- In2O3 (space group Pnma): r2SCAN + SOC r2SCAN-calculated gap including spin-orbit effects 0.90 eV; vs expt.: In2O3 (bixbyite, Ia-3): band gap 2.75 eV (indirect)
- ZnMn2O6 (space group P-31m): HSE06 largest magnitude of the magnetisation integrated over one Mn-centred atomic sphere 2.62 Bohr magnetons, largest magnitude of the magnetisation integrated over one O-centred atomic sphere 0.32 Bohr magnetons
- Hf2O9As2 (space group C2/m, No. 12): DD-r2SCANH with spin-orbit coupling computed energy band gap 7.9 eV
- TiGaRb2Br6 (space group P21/c, No. 14): r2SCAN+U+rVV10 occupied Ti 3d band center relative to the valence band maximum -1.98 eV, Br 4p electron count per atom (filled states) 5.5, occupied Br 4p band center relative to the valence band maximum -2.32 eV
- AuIr3Ca2Ge4 (space group P-4m2, No. 115), neutral Xe interstitial defect, 30-atom cell: PBEsol density of states within about 0.4 eV of the Fermi energy 0.429 states/eV per atom
- AuRhNiTi (space group Pmmm, No. 47): r2SCAN CIELAB lightness 85, CIE 1976 a* coordinate -2, color parameter b* 0.00, CIELAB chroma 2
- CuGePS (space group R3m): vdW-DF3-opt2 mean atomic volume 19 Å³ per atom
- Fd-3m Si(111) on Pnma SrY2O4(001): r2SCAN+rVV10 with HSE06 band edges valence-band edge of Si above that of SrY2O4 2.50 eV, conduction-band edge of Si above that of SrY2O4 -1.68 eV
- SrIr2Zn9 (space group I41/amd): r2SCAN mean atoms-in-molecules (AIM) charge on Sr 1.39 e, mean atoms-in-molecules (AIM) charge on Ir -1.25 e, mean atoms-in-molecules (AIM) charge on Zn 0.12 e
- Os2Ba6N6O (space group R-3, No. 148), neutral H interstitial defect, 30-atom cell: HISS net magnetic moment of the simulation cell (spin only) 7 Bohr magnetons, largest single-site spin moment (m_max) 0.581 Bohr magnetons
- CaCu4Zn4 (space group I4/m): r2SCAN σ_abs/V for a small spherical nanoparticle in water at λ = 400–700 nm 30 μm²/μm³, σ_abs/V for a small spherical nanoparticle in water at λ = 700–1350 nm 2.5 μm²/μm³
- HgMgNd (space group P-62m, No. 189): r2SCAN mean atomic volume 26 Å³ per atom
- C20H36NiS8 (space group P-1, No. 2): r2SCAN+rVV10 C11 22.3 GPa, C12 14.6 GPa, C13 3.5 GPa, C22 16.8 GPa, C23 2.8 GPa, C33 18.6 GPa
- Rh5VZr2 (space group Pbam, No. 55): r2SCAN ρλ along the worst axis 20.9 ×10⁻¹⁶ Ω m², degree of spin polarization of the current 2 %
- ternary skutterudite Ge3Ir2S3 (space group R-3), Ge vacancy, site 18f at 0.02 0.18 0.34, in the growth that favours it most: r2SCAN with HSE06 band edges formation energy in the +1 charge state with the Fermi level at the valence band maximum 3.35 eV, formation energy in the 0 charge state with the Fermi level at the valence band maximum 2.90 eV, formation energy in the -1 charge state with the Fermi level at the valence band maximum 3.14 eV, formation energy in the -2 charge state with the Fermi level at the valence band maximum 3.80 eV, formation energy in the -3 charge state with the Fermi level at the valence band maximum 5.06 eV, formation energy in the -4 charge state with the Fermi level at the valence band maximum 6.68 eV
- TiYN2 (space group R-3m, No. 166): r2SCAN interband imaginary permittivity ε″ at 0.5 eV 20, interband imaginary permittivity ε″ at 0.75 eV 13, interband imaginary permittivity ε″ at 1 eV 6.1, interband imaginary permittivity ε″ at 1.25 eV 4.4, interband imaginary permittivity ε″ at 1.5 eV 3.5, interband imaginary permittivity ε″ at 2 eV 2.4